DFT results

La₂SnTe (C2/c, monoclinic), (24-1) face / DFT (r2SCAN) / surface formation energy: 0.54 J m⁻²
K₂PtCl₄ (P4/mmm, tetragonal) / r2SCAN+rVV10 / effective mass of electrons in the (001) plane: 0.63 m₀ / electron effective mass along c: 5.9 m₀